Calculated properties

With DFT-r2SCAN, we obtain for LiPaVO5 (C2/c) a Curie transition temperature of 23 K, a mean-field estimate of the ordering temperature of 30 K, a Weiss temperature θ$_{W}$ of 30 K, a total magnon bandwidth W$_{mag}$ of 23 meV, a stiffness constant D in the magnon dispersion E = Dq² of 75 meV Å² and an exchange stiffness constant A$_{ex}$ of 0.25 pJ/m.
With r2SCAN+rVV10, we obtain for Al(111) (Fm$\bar{3}$m) on a B(10$\bar{1}$1) (R$\bar{3}$m) substrate, lattice match 3 a closest atomic contact across the interface of 2.16 Å.
Calculations on B1 Ba1 Mn1 O4 (No. 62) with r2SCAN+U yield a G of 40.0 GPa, an E-modulus of 105 GPa, a ν of 0.31, a D$_{calc}$ of 4.96 g cm⁻³, a bulk modulus of elasticity of 91.5 GPa and a universal anisotropy factor A$_{U}$ of 1.1.
Calculations on BaMgPd2Cd2 (P-3m1) (on the lattice of BaMgPd2Zn2) with DFT-r2SCAN yield a near-Fermi-level density of states (DOS, window half-width ≈ 0.2 eV) of 0.371 states/eV per atom.
Calculations on Cs3 O4 Sb1 (No. 44) (with the lattice vectors of Cs$_{3}$BiO$_{4}$) with HSE06+BSE yield an E$_{B}$ of the lowest-lying direct exciton of 1.674 eV and an energy of the lowest optically active exciton of 3.197 eV.
Calculations on C2 Ge3 Si3 (No. 25) (P = 6 GPa) with DFT-PBEsol yield a lowest ω$_{opt}$(Γ) (< 0 if imaginary) of 72.15 cm^-1.
With DFT-r2SCAN, we obtain for Ag4 Ca1 Sn12 (No. 204) an Ag–Sn nearest-neighbor distance of 2.76 Å and a Ca–Sn nearest-neighbor distance of 3.70 Å.
Calculations on CuRe$_{2}$O$_{8}$·4H$_{2}$O (No. 2) with DFT-HSE06 yield a calculated band gap of 4.76 eV.
With PET-OMat-S (machine-learned potential), we obtain for Fe5 Ta4 Ti1 (No. 123) a lowest ω$_{opt}$(Γ) (< 0 if imaginary) of 45.59 cm^-1.
Calculations on Ag4 In9 Y11 (No. 65) with DFT-r2SCAN yield an In 5p PDOS per atom integrated over occupied states of 2.4 and a barycentre of the filled part of the In 5p band referenced to the Fermi energy of -2.18 eV.
Calculations on K1 Na1 Pd1 Se2 (No. 36) with PBEsol+DMFT yield a maximum PM-phase persistent d-shell moment of 0.000 Bohr magnetons and a maximum instantaneous local moment of a d shell of 0.773 Bohr magnetons.
With r2SCAN+SOC, we obtain for holes in FeSi-type RhSn (remark: The undoped crystal's own electrons and holes change the coefficient by 10 μV/K or more up to 10²¹ per cm³ at 300 K, up to 10²¹ at 600 K and up to 10²¹ at 900 K, and the second set's often at heavier doping and lower temperature too. Those values hang on the overlap, and on giving electrons and holes the same relaxation time. HSE06 gives these bands no gap) a Seebeck coefficient α for a doping density of 1e+18/cm³ at 600 K of 39 μV/K, a Seebeck coefficient α for a doping density of 1e+19/cm³ at 600 K of 39 μV/K, a Seebeck coefficient α for a doping density of 1e+20/cm³ at 600 K of 41 μV/K and a Seebeck coefficient α for a doping density of 1e+21/cm³ at 600 K of 49 μV/K.
Calculations on Na4LiBiO5 (C2/m) with DFT-r2SCAN yield a V$_{zz}$(Li) of 0.42 ×10²¹ V/m², an asymmetry parameter η of the Li EFG tensor of 0.49, a magnitude of the Li quadrupole coupling constant of 0.410 MHz, a max. NQR freq. (Li) of 0.213 MHz, a V$_{zz}$(Bi) of 51.2 ×10²¹ V/m² and an asymmetry parameter η of the Bi EFG tensor of 0.12.
Calculations on Hf1 Zn5 Zr6 (No. 71) with DFT-r2SCAN yield a Drude plasma frequency of 2.45 eV, a root-mean-square Fermi velocity of 2.46 ×10⁵ m/s, an electrical resistivity times electron MFP of 21.9 ×10⁻¹⁶ Ω m², a min. plasma freq. of 2.31 eV, a maximum plasma frequency of 2.65 eV and a ρ × λ (best axis) of 19.6 ×10⁻¹⁶ Ω m².
With DFT-r2SCAN, we obtain for Cu10 Mg1 O26 P6 (No. 2) a separation of the two highest valence bands in the VBM spin channel of 0.00 eV.
With DFT-PBEsol, we obtain for Cr5 Ga2 Hf1 (No. 115) a near-Fermi-level density of states (DOS, window half-width ≈ 0.2 eV) of 0.841 states/eV per atom.
With r2SCAN+U, we obtain for Ac2 Co1 Li1 O6 (No. 139) an O 2p PDOS per atom integrated over occupied states of 4.8 and an occupied O 2p band centre relative to the VBM of -1.96 eV.
With DFT-PBEsol, we obtain for BaAlGaO4 (P1) a low-frequency dielectric constant of 11.8.
With DFT-HSE06, we obtain for a complex of a F substitutional on O and a Mg substitutional on Al in theta-Al$_{2}$O$_{3}$ a total magnetisation (charge state +1) of 1 Bohr magnetons, a total magnetisation (charge state 0) of 0 Bohr magnetons and a total magnetisation (charge state -2) of 0 Bohr magnetons.
Calculations on K2CuAuCl2Br4 (I4/mmm) with PBEsol+DMFT yield a maximum PM-phase persistent d-shell moment of 0.000 Bohr magnetons and a maximum instantaneous local moment of a d shell of 0.261 Bohr magnetons.
With r2SCAN+rVV10, we obtain for O2 V1 (No. 194) an energy barrier for interlayer sliding of 1.39 meV/Å² and a barrier height for layer gliding (at the higher-barrier gap where there are two) of 1.39 meV/Å².
Calculations on CaMoN3 (C2/m) with DFT-r2SCAN yield a G of 53 GPa and an E-modulus of 137 GPa.
Calculations on Al1 F6 Li1 Mn1 (No. 150) with r2SCAN+rVV10 yield an enthalpy of formation of -3.46 eV/atom.
With DFT-r2SCAN, we obtain for Mo1 Pd3 (No. 59) an atomic volume of 14.8 Å³ per atom.
Calculations on C$_{11}$H$_{16}$Cl$_{2}$CuN$_{4}$ (No. 2) with r2SCAN+rVV10 yield a convex hull distance ΔE$_{hull}$ of 184 meV atom⁻¹, a cohesive energy of the solid of 4.53 eV/atom and a D$_{calc}$ of 1.77 g cm⁻³.
With r2SCAN shifted to the HSE06 gap, we obtain for Al2 As1 H3 O7 (No. 12) a refractive index extrapolated to infinite wavelength of 1.59, a high-frequency dielectric constant of 2.52, an index of refraction at 589 nm of 1.60, a birefringence Δn at long wavelengths of 0.009, a Δn(589 nm) of 0.009 and a V$_{d}$ of 71.
With DFT-r2SCAN, we obtain for the (110) surface of Sr3Ru4Ge4 (I-43m) a surface formation energy of 1.16 J m⁻².
Calculations on Ag1 Ba3 O9 Te2 (No. 164) with DFT-r2SCAN yield an imaginary dielectric function ε$_{2}$ (interband only) at 0.5 eV of 0.00, an imaginary dielectric function ε$_{2}$ (interband only) at 0.75 eV of 0.00, an imaginary dielectric function ε$_{2}$ (interband only) at 1 eV of 0.08, an imaginary dielectric function ε$_{2}$ (interband only) at 1.25 eV of 0.49, an imaginary dielectric function ε$_{2}$ (interband only) at 1.5 eV of 0.45 and an imaginary dielectric function ε$_{2}$ (interband only) at 2 eV of 2.4.
With PET-OMat-S (machine-learned potential), we obtain for Ag2 Rh5 (No. 139) (uniaxial [001] strain of +3%) (remark: without LO-TO splitting) a maximum zone-center phonon frequency (no LO-TO splitting) of 213 cm^-1.
With SevenNet-l3i5 (machine-learned potential), we obtain for Fe1 Ga1 Ir2 Pd1 Ti2 Zn1 (No. 24) (uniaxial [100] strain of +1.2%) (remark: doubtful: it relaxed to a cell whose proportions differ from the given one's by over 8%) an E$_{strain}$ of 0.307 meV atom⁻¹ and an applied uniaxial stress (σ > 0 for tension) of 0.504 GPa.
With DFT-r2SCAN, we obtain for C2 Cs2 Pt1 (No. 164) (evaluated at temperature T = 300 K) a percentage ratio of third-order to harmonic forces under classical thermal sampling of 19, a percentage share of four-phonon interactions in the scattering of heat-conducting phonons of 20 and a wave-like tunneling share of κ$_{L}$ in percent of 3.
Calculations on Li3 Mn1 O6 Sb1 (No. 5) with DFT-HSE06 yield a maximum absolute site-projected moment within Mn spheres of 2.65 Bohr magnetons.